Task: estimate the r2SCAN result for Pt3CuSn (C2/c, No. 15).
Answer: interband part of Im ε(ω) at a photon energy of 3 eV 11 and interband part of Im ε(ω) at a photon energy of 5 eV 7.0

Task: estimate the r2SCAN result for the (031) surface of Cu2AlS3 (Imm2) (ending in half a plane of S over Cu2Al).
Answer: mean specific surface energy 0.74 J m⁻² and mean tensile surface stress τ (in-plane average) -0.8 N/m

Q: What does SOGGA give for SmIn2O4Cl (P4/mmm)?
A: The total magnetic moment per atom is 0.6 μB/atom.

Task: estimate the r²SCAN+U result for Ce2O2IBr (P4mm, No. 99).
Answer: average Bader volume per Ce atom 19.4 Å3, average Bader volume per O atom 13.0 Å3, average Bader volume per I atom 46.1 Å3 and average Bader volume per Br atom 37.5 Å3